{"compound": "ScWN3", "space_group": "R3c", "method": "r2SCAN with HSE06 band edges", "p-type doping limit above the VBM [eV]": 1.59, "n-type pinning energy below the conduction band minimum [eV]": 0.18}
{"compound": "tetragonal GaMg₂CuS₄", "space_group": "I4̄2m", "method": "r2SCAN with HSE06 band edges", "p-type doping limit above the VBM [eV]": 0.73, "n-type pinning energy below the conduction band minimum [eV]": 0.83}
{"compound": "monoclinic OsSbSe", "space_group": "P2₁/c", "method": "r2SCAN with HSE06 band edges", "p-type doping limit above the VBM [eV]": -0.15, "n-type pinning energy below the conduction band minimum [eV]": 0.28}
{"compound": "monoclinic Mg₃CaGeN₄", "space_group": "Cm", "method": "r2SCAN with HSE06 band edges", "p-type doping limit above the VBM [eV]": 0.82, "n-type pinning energy below the conduction band minimum [eV]": 0.57}